Calculated properties

At the hybrid DFT (HSE06) level, CsCN$_{5}$ (P2$_{1}$/c, monoclinic) shows a computed band-gap energy of 3.56 eV.
According to r2SCAN+rVV10, amorphous Hf59Zr41 oxynitride with 27% N (remark: a learned potential made the glass) has a dielectric constant (electronic part) of 5.47 and a static relative permittivity of 24.8.